Calculated properties

MoPd3 [R-3m, #166] / DFT (PBEsol) / unit cell volume (hexagonal axes, Z = 3) 176.0 Å³ / volume per atom 14.66 Å³
Cs2KOI [P4/mmm] / PBEsol+D4 / cell volume V 175.4 Å³ / number of atoms in the cell 5
SrCu2SiSe4 [I222] / r2SCAN meta-GGA / unit-cell volume (16 atoms) 377.1 Å³
K2HfPoO6 [Fm-3m] / DFT (PBEsol) / unit cell volume (40 atoms) 549.4 Å³ / volume per atom 13.73 Å³
KNS3 [R3m] / r2SCAN meta-GGA / unit-cell volume (hexagonal axes, 15 atoms) 363.2 Å³
ordered Mg0.5Cd0.5Te0.25S0.75 [Pm, #6] / r2SCAN meta-GGA / conventional cell volume 220.2 Å³ / number of atoms in the cell 8
γ-germanium nitride [Fd-3m, #227] / SCAN / volume of the conventional unit cell (56 atoms) 556.5 Å³
ordered PbZr0.75Ti0.25O3 [Pm, #6] / r²SCAN+rVV10 / conventional cell volume (20 atoms) 280.8 Å³ / volume per atom 14.04 Å³
BrPW [P-6m2, #187] / PBE+D3(BJ) / cell volume V 106.7 Å³ / number of formula units Z 2
HfTe4 [P4/mcc] / r2SCAN meta-GGA / unit cell volume 323.4 Å³ / number of formula units Z 2
ordered Mg0.5Zn0.5O [P4/mmm, #123] / LAK / volume of the unit cell (4 atoms) 38.92 Å³ / volume per atom 9.729 Å³
As2Br2SSe [P21/m, #11] / MACE-MPA-0+D3(BJ) (machine-learned potential) (remark: doubtful: it relaxed to a cell whose proportions differ from the given one's by over 8%) / unit-cell volume (Z = 2) 329.8 Å³ / volume per atom 27.48 Å³
NaLiTa2O6 [Immm] / r2SCAN meta-GGA / conventional cell volume 446.4 Å³ / number of formula units Z 4
Cs3F7Ni [P4/mbm, #127] / r²SCAN+U / conventional cell volume (Z = 2) 425.0 Å³ / volume per atom 19.32 Å³
CdSiSe2 [P-6m2] / rev-vdW-DF2 / cell volume V (8 atoms) 203.1 Å³
Ag2Cl5Na3 [C2/m, #12] / AM05 / unit cell volume 440.8 Å³ / number of formula units Z 2
zinc selenide / DFT (PBE) / unit cell volume 188.2 Å³ / number of atoms in the cell 8
FeNi2RuY4 [I4/mmm, #139] / HSE06 hybrid DFT / conventional cell volume (16 atoms) 306.4 Å³
ordered W0.5Mo0.5Si2 [Cmmm, #65] / r2SCAN meta-GGA / volume of the unit cell 160.7 Å³ / number of atoms in the cell 12
CuNp3O12Tl2 [P-1, #2] / r²SCAN+U / unit-cell volume 320.6 Å³ / number of formula units Z 1 / volume per atom 17.81 Å³
AgAlRuTi [I-4m2, #119] / DFT (PBEsol) / volume of the unit cell 118.6 Å³ / number of formula units Z 2
bismuth trifluoride [Pm-3m, #221] / PET-OMAD-S (machine-learned potential) / cell volume (4 atoms) 92.48 Å³
Bi3Cd4Cs [P4/mmm, #123] / PBEsol+D3(BJ) (remark: doubtful: it relaxed to a cell whose proportions differ from the given one's by over 8%) / cell volume V (8 atoms) 242.3 Å³
Ga2O5Si [Pnma, #62] / DFT (PBE) / unit cell volume (Z = 4) 375.1 Å³ / volume per atom 11.72 Å³